Simulation summary

When LaClF2 in Cmcm is calculated with PET-MAD corrected by r2SCAN, by classical dynamics (remark: an upper limit), the log D<sub>tr</sub> (or upper bound) for F in the ideal lattice from DFT-corrected MLIP MD at T = 800 K is -8.48 cm²/s and the logarithm of the fluorine ion conductivity (or its upper limit) in the pristine crystal at 800 K is -3.71 log₁₀ of S/cm.